First-principles data

[WC] tetragonal ordered SrMo₀.₅W₀.₅O₄ (I4̄): calculated energy band gap = 3.82 eV
[DFT-HSE06] monoclinic ordered NaIn₁.₅Ga₀.₅Br₃ (C2/m): calculated energy band gap = 2.13 eV
[r2SCAN+U] FePdF6 (C2/c) (remark: the magnetic order is undecided): FM stabilisation energy against the most favourable competing order = -30 meV per magnetic atom
[DFT-HSE06] zinc oxide (ZnO), In atom occupying a Zn lattice site neighboring a H interstitial: metastable ε(+/0) − Ev = 2.18 eV, metastable Ec − ε(+/0) = 0.35 eV
[DFT-r2SCAN] rhombohedral AlHf₆N (112̄0) surface (R3̄), 12.4 Å film: average nearest-neighbor distance ⟨dNN⟩ = 2.290 Å, film thickness (nucleus to nucleus) = 11.42 Å, minimum interatomic distance = 2.060 Å
[DFT-HSE06] rhombohedral ordered In₀.₈Ga₀.₂P₀.₄As₀.₆ (R3m): calculated energy band gap = 0.63 eV
[r2SCAN+rVV10 shifted to the HSE06 gap] monoclinic ZnN₄H₈Te (P2₁): absorption threshold for vertical transitions at α = 1 μm⁻¹ = 4.27 eV, calculated absorption onset relative to the band gap = 0.20 eV, absorption threshold for vertical transitions at α = 10 μm⁻¹ = 4.56 eV, direct absorption coefficient at 589 nm = 0.00 per μm, maximum theoretical PV efficiency for a 0.5-micrometer-thick absorber (direct absorption only) = 0.0 %
[r2SCAN+U] monoclinic calcium chromate(V) (Ca₃Cr₂O₈) (C2): avg. Bader vol. (Ca) = 11.9 Å³, avg. Bader vol. (Cr) = 7.3 Å³, avg. Bader vol. (O) = 14.0 Å³
[DFT-r2SCAN] wolframite-type InVO4 (P2/c), (010) surface: E_vac − E_VBM = 7.63 eV
[DFT-r2SCAN] hexagonal VU₃Sb₅ (P6₃/mcm): magnetic moment = 1.11 μ_B/atom
[r2SCAN+rVV10 shifted to the HSE06 gap] triclinic C₁₆H₁₈Cu₃N₂O₁₈P₄ (P1̄): refractive index at 589 nm for light polarized at 32° to a = 1.56, n(589 nm) at 44° from c = 1.75, principal refractive index at 589 nm (49° from b) = 1.84
[DFT-PBEsol] tetragonal ordered BeZn₀.₅Hg₀.₅Se₂ (I4̄): frequency of the lowest Γ-point optical mode (negative values denote imaginary frequencies) = 54.21 1/cm, average high-frequency dielectric constant = 7.815, zero-frequency electronic refractive index (directional average) = 2.796, birefringence (ne − no) = -0.134